Within PET-OMat-S (machine-learned potential), Ti2SiMoC4 in P3m1 is found to have a conventional cell volume (8 atoms) of 99.86 Å³.

TlCsBr3 in Pm-3m was studied in PBE, where its cell volume V (Z = 1) equals 202.7 Å³.